When the interface between Ni2B and CdZnTe2(001) is calculated with r²SCAN with HSE06 band edges (remark: this method failed its lab check), the Ec − EF at the interface is 0.93 eV and the EF − Ev at the interface is 0.55 eV.
We ran r²SCAN with HSE06 band edges on the interface between YZn12 and Si(110) (remark: this method failed its lab check) and found that its Ec − EF at the interface is 0.61 eV and its EF − Ev at the interface is 0.51 eV.
When RhSi on InAs(110) is calculated with r²SCAN with HSE06 band edges (remark: this method failed a lab check: a barrier's change between two contacts on one III–V crystal; this method failed a lab check: a barrier's change between two nitrides or other such compounds on Si or Ge), the Ec − EF at the interface is -0.39 eV and the EF − Ev at the interface is 0.64 eV.
When LaSF(001) covered by CuSe2(101) is calculated with r²SCAN+rVV10 with HSE06 band edges (remark: this method failed a lab check: a barrier's change between two metals on one substrate), the Ec − EF at the interface is 0.124 eV and the EF − Ev at the interface is 2.23 eV.
We ran r²SCAN+rVV10 with HSE06 band edges on Li3NbO4(100) covered by CuAl(001) (remark: this method failed a lab check: a barrier's change between two metals on one substrate) and found that its Ec − EF at the interface is 0.74 eV and its EF − Ev at the interface is 4.74 eV.
When amorphous Sc0.5Si0.5O1.5N0.17 on GaN is calculated with r²SCAN with hybrid band edges (remark: a learned potential made the glass; this method failed a lab check: barrier for electrons), the electron injection barrier is 2.803 eV.
When I4/mmm WSi2(001) on P63mc GaN(10-10) is calculated with r²SCAN+rVV10 with HSE06 band edges (remark: this method failed a lab check: a barrier's change between two metals on one substrate), the Ec − EF at the interface is 0.827 eV and the EF − Ev at the interface is 2.37 eV.
When Fd-3m NdMg2(100) on I-42m Cu2CdSiTe4(001) is calculated with r²SCAN+rVV10 with HSE06 band edges (remark: this method failed a lab check: a barrier's change between two metals on one substrate; 4f levels left out), the Ec − EF at the interface is 0.96 eV and the EF − Ev at the interface is 0.18 eV.